Computed values

According to HSE, hydrogen on the nitrogen site in a-N$_{57.14}$Si$_{42.86}$ (averaged over sites) (remark: this method missed its lab check in oxides; a learned potential made the glass) has a vertical level above valence band (charge +1 to +2) of 0.22 eV, a vertical level below conduction band (charge +1 to +2) of 4.02 eV, a vertical level above valence band (charge +1 to 0) of 2.94 eV and a vertical level below conduction band (charge +1 to 0) of 1.29 eV.
At the HSE level, a gold interstitial defect in a-O$_{66.67}$Si$_{33.33}$ (averaged over sites) (remark: this method missed its lab check; a learned potential made the glass; HSE06 spreads holes too much in silica) shows a vertical level above valence band (charge +2 to +1) of 1.40 eV, a vertical level below conduction band (charge +2 to +1) of 6.09 eV, a vertical level above valence band (charge +1 to 0) of 6.12 eV, a vertical level below conduction band (charge +1 to 0) of 1.37 eV, a vertical level above valence band (charge 0 to +1) of 1.96 eV and a vertical level below conduction band (charge 0 to +1) of 5.53 eV.
According to HSE, Nb on Al's site in amorphous Al2SiO5 (mean over sites) (remark: this method missed its lab check; a learned potential made the glass; HSE06 spreads holes too much in silica; only 3 of 6 sites gave a value; often inside a band) has a vertical level above valence band (charge 0 to -1) of 6.42 eV and a vertical level below conduction band (charge 0 to -1) of -0.68 eV.
At the HSE level, interstitial Li in amorphous TeO2 (mean over sites) (remark: this method missed its lab check; a learned potential made the glass; only 2 of 6 sites gave a value) shows a vertical level above valence band (charge 0 to +1) of 1.53 eV and a vertical level below conduction band (charge 0 to +1) of 2.39 eV.